Computed values

Within evGW0@r²SCAN, Rb₂InBiBr₅Cl [P1] is found to have a computed E_gap of 3.40 eV.

Within evGW@r²SCAN, In₆Te₅S [Cm] is found to have a computed E_gap of 1.29 eV.